Calculated properties

Compound	Space group	Functional	Computed band gap [eV]
Na<sub>3</sub>CaLuSe<sub>4</sub>	P-43m	HSE06@PBE	3.31
La<sub>3</sub>MnP<sub>3</sub>Se	R3m	HSE	0.72
Sr5Mg6Hg4P10	C2/m	r²SCAN	1.21
Al<sub>2</sub>Br<sub>3</sub>Cl<sub>3</sub>	P31m	r²SCAN+rVV10	4.48